Calculated properties

formula; symmetry; system; functional; remark; result
ordered Mg0.5Cd0.5SnP2; I-4, No. 82; -; r2SCAN; -; "density 4.10 g/cm³; energy above competing phases -1 meV/atom; cohesive energy 3.15 eV/atom"
Zr6TiZn5; Cmmm, No. 65; -; r2SCAN; -; largest spin moment within a sphere 1.54 μB
rock-salt scandium bismuthide; Fm-3m, No. 225; -; r2SCAN+rVV10; -; states at Fermi level with spin-orbit coupling 0.19 per eV per atom
ordered Mg0.5Cd0.5Te; R3m, No. 160; -; r2SCAN shifted to the HSE06 gap with spin–orbit coupling; -; "computed onset above band gap 0.12 eV; onset of direct absorption at 10 per μm 3.22 eV; direct absorption at 589 nm 1.2 per μm; efficiency of an ideal solar cell 0.5 μm thick by direct absorption 20.4 %"
LaY3Mg2; P4/mmm, No. 123; -; r2SCAN; -; "colour CIELAB (L*) 81; colour CIELAB (a*) -1; colour CIELAB (b*) -2; colour CIELAB (C*) 2"
WRh6Sn; P4/mmm; -; r2SCAN; -; bulk modulus 255 GPa
Na(110) on BN(110) (zinc blende structure); -; -; r2SCAN+rVV10; this method failed its lab check; "work of separation 0.58 J/m²; work of adhesion (at most twice the metal's surface energy) 0.53 J/m²; contact angle 0 degrees"
PbTiO3/KTaxNb1−xO3 (x = 0.75) heterojunction, (001) orientation, at the in-plane lattice constant of SrTiO3; -; -; a dielectric-dependent hybrid with spin–orbit coupling; -; "hole barrier from the first layer into the second 1.257 eV; computed first layer's gap 2.410 eV; computed second layer's gap 3.551 eV"
Bi2Ti2O7; C2/m; -; r2SCAN; -; "field gradient Vzz (Bi) -27.9 ×10²¹ V/m²; field gradient's asymmetry (Bi) 0.67; quadrupole coupling size (Bi) 284 MHz; highest NQR line (Bi) 45.6 MHz; field gradient Vzz (Ti) -1.83 ×10²¹ V/m²; field gradient's asymmetry (Ti) 0.13"
ScSbTe; P4/nmm; -; HSE06; -; computed band gap 0.00 eV
RbIF2; R-3m, No. 166; -; r2SCAN; -; "mean Bader basin volume (Rb) 27.7 Å³; mean Bader basin volume (I) 47.7 Å³; mean Bader basin volume (F) 16.9 Å³"
CuHg2InS4; Pmn21, No. 31; In(Hg) center; r2SCAN with HSE06 band edges; -; "transition level above valence band (+1/0) 0.72 eV; transition level below conduction band (+1/0) 0.00 eV"
VB(111)/CaMg2As2(10-11) interface; -; -; r2SCAN+rVV10 with HSE06 band edges; this method failed a lab check: a barrier's change between two metals on one substrate; "electron barrier 1.08 eV; hole barrier 0.76 eV"
Rb3TlTh2S6; C2/m, No. 12; -; r2SCAN+rVV10; -; "field gradient Vzz (Tl) 12.7 ×10²¹ V/m²; field gradient's asymmetry (Tl) 0.40; field gradient Vzz (Th) 18.4 ×10²¹ V/m²; field gradient's asymmetry (Th) 0.31; quadrupole coupling size (Th) 1387 MHz; highest NQR line (Th) 409 MHz"
LaScSi; P4/nmm, No. 129; -; r2SCAN; -; magnetic moment 0.55 μB per atom
BaInTeI; R3m; -; r2SCAN+rVV10; -; formation energy -1.29 eV per atom
ordered Sr0.5Ca0.5Ni2F6; C2/m, No. 12; biaxially strained by +2% in the (001) plane, cell otherwise fixed; HSE06; -; "largest spin moment on one atom 1.796 μB; energy relative to the unstrained cell 4.813 meV/atom; mean in-plane stress, positive in tension 3.205 GPa"
Bi2MgO4(001) surface; C2/m, No. 12; outermost layer O, subsurface Bi; r2SCAN; -; outer atoms move out from slab middle (O) -0.01 Å
SrLa4Si3O13; P63, No. 173; -; r2SCAN; -; "electron Frohlich coupling 6.08; hole Frohlich coupling 6.69; mean longitudinal polar phonon 55 meV"
LaTh2Sb3Te; Cc, No. 9; -; r2SCAN+rVV10; -; magnetic moment 0.00 μB per atom
Ag6RhF12; R-3, No. 148; -; r2SCAN; -; "rms displacement along one axis at 0 K (Ag) 0.045 Å; rms displacement along one axis at 0 K (Rh) 0.037 Å; rms displacement along one axis at 0 K (F) 0.074 Å"
LaMg2As2; C2/m, No. 12; -; HSE06; -; density of states within about 0.4 eV of the Fermi level 0.272 states/eV per atom
BaIrCuGa; R3m, No. 160; -; r2SCAN; -; states at Fermi level with spin-orbit coupling 0.56 per eV per atom
Ag4Au5Zn; P4/mmm, No. 123; -; r2SCAN; -; "mean Bader charge (Ag) 0.21 e; mean Bader charge (Au) -0.29 e; mean Bader charge (Zn) 0.63 e"
SrH2(001) on top of LaCuO2(01-12); -; -; r2SCAN+rVV10 with HSE06 band edges; -; "valence offset (film less substrate) -0.0745 eV; conduction offset (film less substrate) 0.319 eV"
ordered CdSn0.5Ge0.5P2; I-4, No. 82; ε_biax = +1.2% in the (100) plane; HSE06; without LO-TO splitting; highest zone-center phonon 369 cm⁻¹
InB3P3As; Cm; at 2 GPa; r2SCAN; -; volume 15.1 Å³ per atom
Zr5NiSn3; P63/mcm, No. 193; -; r2SCAN; -; "interband ε2 (0.5 eV) 60; interband ε2 (0.75 eV) 33; interband ε2 (1 eV) 28; interband ε2 (1.25 eV) 19; interband ε2 (1.5 eV) 18; interband ε2 (2 eV) 17"
Ba2BiSnTe5; Cmc21, No. 36; -; r2SCAN+rVV10; -; computed band gap with spin-orbit coupling 0.00 eV
ordered Ba3As1.5P0.5; P21/c, No. 14; -; r2SCAN+rVV10; -; "nearest neighbours (Ba–P) 3.10 Å; nearest neighbours (Ba–As) 3.17 Å"
Y4SbSe3; Cmmm, No. 65; -; r2SCAN+rVV10; -; "states at the Fermi level per eV per atom of its element (Y 4d) 0.70; states at the Fermi level per eV per atom of its element (Sb 5s) 0.003; states at the Fermi level per eV per atom of its element (Sb 5p) 0.13; states at the Fermi level per eV per atom of its element (Se 4p) 0.061"
Bi2Se3(0001)/InPS4(100) interface; -; -; r2SCAN+rVV10; -; "work of separation 0.160 J/m²; shortest distance across 3.38 Å; interface dipole -0.0510 eV"